DFT results

formula; space group; case; method; result
LaY2Cu; P4/mmm; -; PBEsol; softest optical mode frequency at q = 0 (negative if unstable) 76.84 cm⁻¹
Sc2Zr2O7; Fd-3m; -; PBEsol; softest optical mode frequency at q = 0 (negative if unstable) -141.0 cm⁻¹
LiIn4F5; I4/m; -; SevenNet-0+D3(BJ) (machine-learned potential); softest optical mode frequency at q = 0 (negative if unstable) -38.84 cm⁻¹
Na3WO3F3; R3; -; AM05; softest optical mode frequency at q = 0 (negative if unstable) 114.7 cm⁻¹
MgScZr; P4/nmm; -; PET-OMat-S (machine-learned potential); softest optical mode frequency at q = 0 (negative if unstable) 66.68 cm⁻¹
HfMo2NbN4; Pmm2; -; PET-OMat-S (machine-learned potential); softest optical mode frequency at q = 0 (negative if unstable) 136.0 cm⁻¹
CdSbSe3; R-3; -; rVV10; softest optical mode frequency at q = 0 (negative if unstable) 21.24 cm⁻¹
Ti5Pd; Cmmm; +3% uniaxial deformation along [100]; r²SCAN; softest optical mode frequency at q = 0 (negative if unstable) 51.29 cm⁻¹
Pt3AuAl8; Pm-3m; -; MACE-MPA-0 (machine-learned potential); softest optical mode frequency at q = 0 (negative if unstable) 88.39 cm⁻¹
AuInTe2; I-42d; -; PBEsol; "softest optical mode frequency at q = 0 (negative if unstable) 21.87 cm⁻¹; isotropic average of the lattice thermal conductivity tensor at room temperature 0.647 W m⁻¹ K⁻¹; κL (⊥ c, 300 K) 0.663 W m⁻¹ K⁻¹; average lattice thermal conductivity of the isotopically pure crystal at room temperature 0.647 W m⁻¹ K⁻¹"
Al5N2P2As; Imm2; on the lattice of Ga5N2P2As; r²SCAN; softest optical mode frequency at q = 0 (negative if unstable) 98.90 cm⁻¹
delafossite LaCuO2; R-3m; ε_biax = +2.4% in the (0001) plane; r²SCAN; softest optical mode frequency at q = 0 (negative if unstable) 110.2 cm⁻¹